Sc2Rh5InB2 [P4/mbm]
functional: r²SCAN
ρλ along the worst axis: 44.6 ×10⁻¹⁶ Ω m²

CaCu2In3 [P6/mmm]
functional: r²SCAN
number of 3d electrons per copper atom in filled states: 9.8
occupied Cu 3d band centre relative to EF: -3.27 eV
number of 5s electrons per indium atom in filled states: 1.1
occupied In 5s band centre relative to EF: -6.12 eV
number of 5p electrons per indium atom in filled states: 2.7
occupied In 5p band centre relative to EF: -3.16 eV

glassy Ge39As7Te30Se24
functional: r2SCAN+rVV10
remark: a learned potential made the glass
gravimetric density: 5.058 g/cc
E-modulus: 27.153 GPa
average number of nearest neighbors per atom: 2.853
average nearest-neighbor bond length: 2.554 Å
energy of formation ΔEf: -0.036 eV atom⁻¹

MgHgZn2S4 [I-42m]
functional: r²SCAN
remark: signs depend on the cell's orientation
r63 Pockels coefficient: -4.05 pm/V
r41 Pockels coefficient: -3.79 pm/V

YSc2PtAu2In3 [Amm2]
functional: r²SCAN
volume-normalised absorption cross-section of a small spherical particle in water over 400–700 nm: 15 μm²/μm³
volume-normalised absorption cross-section of a small spherical particle in water over 700–1350 nm: 5.0 μm²/μm³

Pd8ZnP2 [C2/m]
functional: r²SCAN
volume-normalised absorption cross-section of a small spherical particle in water over 400–700 nm: 19 μm²/μm³
volume-normalised absorption cross-section of a small spherical particle in water over 700–1350 nm: 5.3 μm²/μm³

YSi3 [I4/mmm], Yb-on-Y substitution (Yb_Y) (site 1 of 2), substituted fraction x = 1/8
functional: PBEsol+U
density of states within about 0.4 eV of the Fermi energy: 0.359 states/eV per atom

A15 Mo3Ir
functional: r²SCAN
calculated E_gap: 0.0 eV
measured: band gap = 0 eV (a metal, no gap)

Na2PbI4 [Cmmm]
functional: r2SCAN+rVV10 shifted to the HSE06 gap
refractive index in the long-wavelength limit: 2.13
optical dielectric constant: 4.55
optical constant n at 589 nm: 2.25
double refraction at long wavelengths: 0.016
birefringence at a wavelength of 589 nm: 0.023
Abbe value: 13

AgAuGeO2 [C2/c]
functional: PBEsol
remark: doubtful
CBM effective mass: 0.55 m_e

CsKVCl6 [Cm]
functional: r2SCAN+U+rVV10
VBM offset between the two spin channels: 0.48 eV
spin splitting between the conduction band edges: 0.85 eV

WMo8 [I4/mmm], (101) surface, 8.9 Å film
functional: HSE06
calculated E_gap: 0.0 eV

PtCu4Au3 [I4/mmm]
functional: r²SCAN
plasma energy ħω_p: 6.87 eV
√⟨v_F²⟩: 10.1 ×10⁵ m/s
ρλ: 10.7 ×10⁻¹⁶ Ω m²
lowest plasma frequency ωp: 6.79 eV
maximum Drude plasma frequency: 7.05 eV
resistivity–mean free path product along the best axis: 10.3 ×10⁻¹⁶ Ω m²

Cu3PSe3S [Cm]
functional: r2SCAN's bands fitted to HSE06's (with spin-orbit coupling)
energy gap Eg of the band structure used, at the HSE06+SOC level: 1.45 eV

SrSi7N10 [Pc], S-on-N substitution (S_N), site 2a: 0.2 0.16 0.33
functional: r2SCAN with HSE06 band edges
transition level (+/-) above Ev: 3.66 eV
transition level (+/-) below Ec: 1.67 eV

Nb12PtSn3 [Pmmm]
functional: r²SCAN
elastic stiffness C44: 52.4 GPa
elastic stiffness C55: 63.0 GPa
elastic stiffness C66: 45.6 GPa

MnNi2Ir [P4/mmm]
functional: r²SCAN
ρλ along the worst axis: 8.01 ×10⁻¹⁶ Ω m²
current spin polarization: 27 %

InScGe2O7 [C2/m], C2-ordered, unlike-pair fraction 67%
functional: r²SCAN
volume per atom: 13 Å³ per atom

RhAu7 [Fm-3m]
functional: r²SCAN
average Bader volume of Rh: 15.8 Å3
average Bader volume of Au: 17.2 Å3

Sr2YAg5S6 [C2/m]
functional: r²SCAN
wavenumber ν̃ of the most intense IR line: 178 1/cm
intensity of the strongest IR band: 1023 km/mol
infrared intensity sum: 4299 km/mol
highest polar LO phonon frequency: 341 1/cm

AgSnO(AsO4) [C2/c], Sn-on-As antisite defect (Sn_As)
functional: r2SCAN with HSE06 band edges
remark: further charges may be stable
no-phonon line energy for electron trapping by the defect in charge state 0: 1.06 eV
dFC (electron capture, initial charge state 0): 0.67 eV
mean phonon energy Eph for capture of an electron by the 0 charge state: 53 meV
HR factor S, lower limit (e⁻ capture, charge state 0): 12.7
classical electron capture barrier for charge state 0: 0.06 eV

KRa2ReO6 [P21/c]
functional: r²SCAN
principal component of the electric field gradient at the potassium site: -0.84 ×10²¹ V/m²
EFG asymmetry (K): 0.80
size of the K NMR quadrupolar coupling CQ: 1.23 MHz
position of the highest-frequency peak in the potassium NQR spectrum: 0.675 MHz
principal component of the electric field gradient at the radium site: -12.7 ×10²¹ V/m²
EFG asymmetry (Ra): 0.36

MnRhAs2 [P-3m1]
functional: r²SCAN
partial DOS of Mn 3d states at EF per eV and Mn atom: 0.23
partial DOS of Rh 4d states at EF per eV and Rh atom: 0.32
partial DOS of As 4s states at EF per eV and As atom: 0.040
partial DOS of As 4p states at EF per eV and As atom: 0.34

Sc5Ru4Ge [P4/mmm]
functional: r²SCAN
reflectance trough wavelength: 460 nm
reflectivity at the dip: 41 %

BeZn4S4Te [R3m]
functional: PET-MAD-S 1.6 (machine-learned potential)
heat of formation: -0.9 eV atom⁻¹

Ba2AuIn4Ga3 [P-4m2]
functional: r²SCAN
plasma energy ħω_p: 4.19 eV
√⟨v_F²⟩: 7.00 ×10⁵ m/s
ρλ: 20.7 ×10⁻¹⁶ Ω m²
lowest plasma frequency ωp: 2.95 eV
maximum Drude plasma frequency: 4.69 eV
resistivity–mean free path product along the best axis: 16.6 ×10⁻¹⁶ Ω m²

Cu4SnP10 [R3m]
functional: r²SCAN
powder d_eff: 96.9 pm/V
maximum second-order NLO coefficient d for co-polarized fundamental and SH waves: 137 pm/V
nonlinear optical Miller delta δM: 0.041 pm/V

NbN2F5 [Imm2]
functional: r2SCAN+rVV10 shifted to the HSE06 gap
refractive index in the long-wavelength limit: 1.52
optical dielectric constant: 2.30
optical constant n at 589 nm: 1.53
double refraction at long wavelengths: 0.165
birefringence at a wavelength of 589 nm: 0.174
Abbe value: 54

Co5Ni [Cmmm]
functional: r²SCAN
heat of formation: 0.0 eV atom⁻¹

FePd4CuGa2 [P4/mmm]
functional: r²SCAN
principal component of the electric field gradient at the iron site: 1.29 ×10²¹ V/m²
EFG asymmetry (Fe): 0.00
principal component of the electric field gradient at the palladium site: 2.33 ×10²¹ V/m²
EFG asymmetry (Pd): 0.71
size of the Pd NMR quadrupolar coupling CQ: 37.2 MHz
position of the highest-frequency peak in the palladium NQR spectrum: 10.3 MHz

SrAu3Ga4 [P4/mmm]
functional: r²SCAN
heat of formation: -0.5 eV atom⁻¹

Y3P2Bi [P-3m1]
functional: SevenNet-0 (machine-learned potential)
volume per atom: 25 Å³ per atom